Simulation summary

Calculations on Ca4MnO5 [I4/m] with r²SCAN+U yield a phonon cutoff frequency of 558 cm⁻¹, a centroid of the phonon DOS of 287 cm⁻¹, a Debye temperature Θ_D based on the mean phonon frequency ⟨ω⟩ of 551 K, a largest gap in the vibrational density of states (VDOS) of 0 cm⁻¹, a vibrational zero-point energy of 53.4 meV atom⁻¹ and a specific isochoric heat capacity c_v at T = 298 K of 0.711 kJ/(kg K).

With r²SCAN+rVV10, we obtain for Cd3Na2Br8 [No. 12] a phonon cutoff frequency of 203 cm⁻¹, a zone-center wavenumber ν_LO of the highest longitudinal mode of 203 cm⁻¹, a centroid of the phonon DOS of 105 cm⁻¹, a Debye temperature Θ_D based on the mean phonon frequency ⟨ω⟩ of 202 K, a largest gap in the vibrational density of states (VDOS) of 0 cm⁻¹ and a vibrational zero-point energy of 19.6 meV atom⁻¹.

With r2SCAN, we obtain for PdSr [No. 63] (remark: may be too low, without LO-TO splitting) a phonon cutoff frequency of 151 cm⁻¹.

With r2SCAN, we obtain for AgSc(CO3)2 [C2/c] a phonon cutoff frequency of 1658 cm⁻¹, a zone-center wavenumber ν_LO of the highest longitudinal mode of 1640 cm⁻¹, a centroid of the phonon DOS of 540 cm⁻¹, a Debye temperature Θ_D based on the mean phonon frequency ⟨ω⟩ of 1036 K, a largest gap in the vibrational density of states (VDOS) of 303 cm⁻¹ and a vibrational zero-point energy of 100.4 meV atom⁻¹.

Calculations on Tb2CuS2O12H4 [No. 14] with r2SCAN yield a phonon cutoff frequency of 3763 cm⁻¹, a zone-center wavenumber ν_LO of the highest longitudinal mode of 3762 cm⁻¹, a centroid of the phonon DOS of 688 cm⁻¹, a Debye temperature Θ_D based on the mean phonon frequency ⟨ω⟩ of 1320 K, a largest gap in the vibrational density of states (VDOS) of 2309 cm⁻¹ and a vibrational zero-point energy of 127.9 meV atom⁻¹.

Calculations on perovskite caesium calcium hydride [No. 221] with r2SCAN yield a phonon cutoff frequency of 1244 cm⁻¹, a zone-center wavenumber ν_LO of the highest longitudinal mode of 1121 cm⁻¹, a centroid of the phonon DOS of 480 cm⁻¹, a Debye temperature Θ_D based on the mean phonon frequency ⟨ω⟩ of 921 K, a largest gap in the vibrational density of states (VDOS) of 247 cm⁻¹ and a vibrational zero-point energy of 89.3 meV atom⁻¹.

Calculations on Ni2V2O7 [P21/c] with r²SCAN+U yield a phonon cutoff frequency of 995 cm⁻¹, a zone-center wavenumber ν_LO of the highest longitudinal mode of 995 cm⁻¹, a centroid of the phonon DOS of 403 cm⁻¹, a Debye temperature Θ_D based on the mean phonon frequency ⟨ω⟩ of 773 K, a largest gap in the vibrational density of states (VDOS) of 102 cm⁻¹ and a vibrational zero-point energy of 75.0 meV atom⁻¹.

Calculations on lanthanum orthovanadate (LaVO4) [No. 14] with r2SCAN yield a phonon cutoff frequency of 947 cm⁻¹, a zone-center wavenumber ν_LO of the highest longitudinal mode of 943 cm⁻¹, a centroid of the phonon DOS of 370 cm⁻¹, a Debye temperature Θ_D based on the mean phonon frequency ⟨ω⟩ of 710 K, a largest gap in the vibrational density of states (VDOS) of 281 cm⁻¹ and a vibrational zero-point energy of 68.8 meV atom⁻¹.

Calculations on CoB [Pnma] with r2SCAN (remark: may be too low, without LO-TO splitting) yield a phonon cutoff frequency of 789 cm⁻¹.

Calculations on CaSnV2O8 [C2/m] with r2SCAN yield a phonon cutoff frequency of 1016 cm⁻¹, a zone-center wavenumber ν_LO of the highest longitudinal mode of 1016 cm⁻¹, a centroid of the phonon DOS of 400 cm⁻¹, a Debye temperature Θ_D based on the mean phonon frequency ⟨ω⟩ of 767 K, a largest gap in the vibrational density of states (VDOS) of 177 cm⁻¹ and a vibrational zero-point energy of 74.4 meV atom⁻¹.

With r²SCAN+rVV10, we obtain for Ag3Rb3P2 [No. 166] a phonon cutoff frequency of 332 cm⁻¹, a zone-center wavenumber ν_LO of the highest longitudinal mode of 332 cm⁻¹, a centroid of the phonon DOS of 121 cm⁻¹, a Debye temperature Θ_D based on the mean phonon frequency ⟨ω⟩ of 233 K, a largest gap in the vibrational density of states (VDOS) of 100 cm⁻¹ and a vibrational zero-point energy of 22.6 meV atom⁻¹.

With r2SCAN, we obtain for Tb2OSeF2 [No. 176] a phonon cutoff frequency of 546 cm⁻¹, a centroid of the phonon DOS of 239 cm⁻¹, a Debye temperature Θ_D based on the mean phonon frequency ⟨ω⟩ of 458 K, a largest gap in the vibrational density of states (VDOS) of 10 cm⁻¹, a vibrational zero-point energy of 44.4 meV atom⁻¹ and a specific isochoric heat capacity c_v at T = 298 K of 0.291 kJ/(kg K).

Calculations on Al2Ga2Sb2O9 [No. 55] with r2SCAN yield a phonon cutoff frequency of 905 cm⁻¹, a zone-center wavenumber ν_LO of the highest longitudinal mode of 905 cm⁻¹, a centroid of the phonon DOS of 398 cm⁻¹, a Debye temperature Θ_D based on the mean phonon frequency ⟨ω⟩ of 763 K, a largest gap in the vibrational density of states (VDOS) of 56 cm⁻¹ and a vibrational zero-point energy of 74.0 meV atom⁻¹.

Calculations on Rh2AgF12 [No. 2] with r²SCAN+rVV10 (remark: may be too low, without LO-TO splitting) yield a phonon cutoff frequency of 707 cm⁻¹.

Calculations on MnTiF6·6H2O [No. 148] with r²SCAN+U+rVV10 yield a phonon cutoff frequency of 3716 cm⁻¹, a zone-center wavenumber ν_LO of the highest longitudinal mode of 3694 cm⁻¹, a centroid of the phonon DOS of 944 cm⁻¹, a Debye temperature Θ_D based on the mean phonon frequency ⟨ω⟩ of 1811 K, a largest gap in the vibrational density of states (VDOS) of 1936 cm⁻¹ and a vibrational zero-point energy of 175.6 meV atom⁻¹.

Calculations on IrPS [No. 198] with r2SCAN yield a phonon cutoff frequency of 492 cm⁻¹, a zone-center wavenumber ν_LO of the highest longitudinal mode of 475 cm⁻¹, a centroid of the phonon DOS of 308 cm⁻¹, a Debye temperature Θ_D based on the mean phonon frequency ⟨ω⟩ of 591 K, a largest gap in the vibrational density of states (VDOS) of 71 cm⁻¹ and a vibrational zero-point energy of 57.3 meV atom⁻¹.

With r2SCAN, we obtain for MgBa3Sb2O9 [No. 164] a phonon cutoff frequency of 741 cm⁻¹, a centroid of the phonon DOS of 309 cm⁻¹, a Debye temperature Θ_D based on the mean phonon frequency ⟨ω⟩ of 592 K, a largest gap in the vibrational density of states (VDOS) of 33 cm⁻¹, a vibrational zero-point energy of 57.4 meV atom⁻¹ and a specific isochoric heat capacity c_v at T = 298 K of 0.369 kJ/(kg K).

Calculations on Mn3Ga2O8 [C2/m] with r²SCAN+U yield a phonon cutoff frequency of 797 cm⁻¹, a zone-center wavenumber ν_LO of the highest longitudinal mode of 797 cm⁻¹, a centroid of the phonon DOS of 399 cm⁻¹, a Debye temperature Θ_D based on the mean phonon frequency ⟨ω⟩ of 766 K, a largest gap in the vibrational density of states (VDOS) of 13 cm⁻¹ and a vibrational zero-point energy of 74.2 meV atom⁻¹.

With r2SCAN, we obtain for Co2FeAl [Fm-3m] a phonon cutoff frequency of 380 cm⁻¹, a centroid of the phonon DOS of 256 cm⁻¹, a Debye temperature Θ_D based on the mean phonon frequency ⟨ω⟩ of 492 K, a largest gap in the vibrational density of states (VDOS) of 67 cm⁻¹, a vibrational zero-point energy of 47.6 meV atom⁻¹ and a specific isochoric heat capacity c_v at T = 298 K of 0.435 kJ/(kg K).

Calculations on Bi2CaO6 [No. 162] with r2SCAN yield a phonon cutoff frequency of 597 cm⁻¹, a zone-center wavenumber ν_LO of the highest longitudinal mode of 595 cm⁻¹, a centroid of the phonon DOS of 326 cm⁻¹, a Debye temperature Θ_D based on the mean phonon frequency ⟨ω⟩ of 625 K, a largest gap in the vibrational density of states (VDOS) of 64 cm⁻¹ and a vibrational zero-point energy of 60.5 meV atom⁻¹.

With r2SCAN, we obtain for NaLuS2 [R-3m] a phonon cutoff frequency of 312 cm⁻¹, a zone-center wavenumber ν_LO of the highest longitudinal mode of 312 cm⁻¹, a centroid of the phonon DOS of 183 cm⁻¹, a Debye temperature Θ_D based on the mean phonon frequency ⟨ω⟩ of 351 K, a largest gap in the vibrational density of states (VDOS) of 0 cm⁻¹ and a vibrational zero-point energy of 34.0 meV atom⁻¹.

With r2SCAN, we obtain for Lu2Zr2O7 [C2/m] a phonon cutoff frequency of 934 cm⁻¹, a zone-center wavenumber ν_LO of the highest longitudinal mode of 934 cm⁻¹, a centroid of the phonon DOS of 331 cm⁻¹, a Debye temperature Θ_D based on the mean phonon frequency ⟨ω⟩ of 634 K, a largest gap in the vibrational density of states (VDOS) of 82 cm⁻¹ and a vibrational zero-point energy of 61.5 meV atom⁻¹.

Calculations on CuCo2P2O8 [No. 2] with r²SCAN+U yield a phonon cutoff frequency of 1163 cm⁻¹, a zone-center wavenumber ν_LO of the highest longitudinal mode of 1149 cm⁻¹, a centroid of the phonon DOS of 467 cm⁻¹, a Debye temperature Θ_D based on the mean phonon frequency ⟨ω⟩ of 896 K, a largest gap in the vibrational density of states (VDOS) of 277 cm⁻¹ and a vibrational zero-point energy of 86.8 meV atom⁻¹.

With r2SCAN, we obtain for Fe4ZrP2 [No. 136] a phonon cutoff frequency of 432 cm⁻¹, a centroid of the phonon DOS of 228 cm⁻¹, a Debye temperature Θ_D based on the mean phonon frequency ⟨ω⟩ of 437 K, a largest gap in the vibrational density of states (VDOS) of 12 cm⁻¹, a vibrational zero-point energy of 42.4 meV atom⁻¹ and a specific isochoric heat capacity c_v at T = 298 K of 0.414 kJ/(kg K).

Calculations on tricalcium tellurate (Ca3TeO6) [No. 148] with r2SCAN yield a phonon cutoff frequency of 748 cm⁻¹, a zone-center wavenumber ν_LO of the highest longitudinal mode of 748 cm⁻¹, a centroid of the phonon DOS of 347 cm⁻¹, a Debye temperature Θ_D based on the mean phonon frequency ⟨ω⟩ of 665 K, a largest gap in the vibrational density of states (VDOS) of 82 cm⁻¹ and a vibrational zero-point energy of 64.5 meV atom⁻¹.

With r2SCAN, we obtain for GaZrHf [No. 69] a phonon cutoff frequency of 230 cm⁻¹, a centroid of the phonon DOS of 141 cm⁻¹, a Debye temperature Θ_D based on the mean phonon frequency ⟨ω⟩ of 271 K, a largest gap in the vibrational density of states (VDOS) of 0 cm⁻¹, a vibrational zero-point energy of 26.3 meV atom⁻¹ and a specific isochoric heat capacity c_v at T = 298 K of 0.211 kJ/(kg K).

Calculations on GaNa3S3 [No. 14] with r2SCAN yield a phonon cutoff frequency of 410 cm⁻¹, a zone-center wavenumber ν_LO of the highest longitudinal mode of 410 cm⁻¹, a centroid of the phonon DOS of 178 cm⁻¹, a Debye temperature Θ_D based on the mean phonon frequency ⟨ω⟩ of 341 K, a largest gap in the vibrational density of states (VDOS) of 25 cm⁻¹ and a vibrational zero-point energy of 33.1 meV atom⁻¹.

Calculations on corkite (PbFe3PO14SH6) with r²SCAN+U yield a phonon cutoff frequency of 3554 cm⁻¹, a zone-center wavenumber ν_LO of the highest longitudinal mode of 3552 cm⁻¹, a centroid of the phonon DOS of 721 cm⁻¹, a Debye temperature Θ_D based on the mean phonon frequency ⟨ω⟩ of 1382 K, a largest gap in the vibrational density of states (VDOS) of 2058 cm⁻¹ and a vibrational zero-point energy of 134.0 meV atom⁻¹.

Calculations on magnesium dititanate (MgTi2O5) [No. 15] with r2SCAN yield a phonon cutoff frequency of 891 cm⁻¹, a zone-center wavenumber ν_LO of the highest longitudinal mode of 890 cm⁻¹, a centroid of the phonon DOS of 398 cm⁻¹, a Debye temperature Θ_D based on the mean phonon frequency ⟨ω⟩ of 764 K, a largest gap in the vibrational density of states (VDOS) of 0 cm⁻¹ and a vibrational zero-point energy of 74.1 meV atom⁻¹.

With r2SCAN, we obtain for Ba2ZnSc(BO3)3 [P-1] a phonon cutoff frequency of 1364 cm⁻¹, a zone-center wavenumber ν_LO of the highest longitudinal mode of 1364 cm⁻¹, a centroid of the phonon DOS of 476 cm⁻¹, a Debye temperature Θ_D based on the mean phonon frequency ⟨ω⟩ of 913 K, a largest gap in the vibrational density of states (VDOS) of 239 cm⁻¹ and a vibrational zero-point energy of 88.6 meV atom⁻¹.

Calculations on Ni3(PO4)2·8H2O [No. 12] with r²SCAN+U+rVV10 yield a phonon cutoff frequency of 3536 cm⁻¹, a zone-center wavenumber ν_LO of the highest longitudinal mode of 3536 cm⁻¹, a centroid of the phonon DOS of 995 cm⁻¹, a Debye temperature Θ_D based on the mean phonon frequency ⟨ω⟩ of 1910 K, a largest gap in the vibrational density of states (VDOS) of 1402 cm⁻¹ and a vibrational zero-point energy of 185.1 meV atom⁻¹.

Calculations on Ni4MgY [No. 216] with r2SCAN yield a phonon cutoff frequency of 298 cm⁻¹, a centroid of the phonon DOS of 188 cm⁻¹, a Debye temperature Θ_D based on the mean phonon frequency ⟨ω⟩ of 360 K, a largest gap in the vibrational density of states (VDOS) of 14 cm⁻¹, a vibrational zero-point energy of 34.9 meV atom⁻¹ and a specific isochoric heat capacity c_v at T = 298 K of 0.400 kJ/(kg K).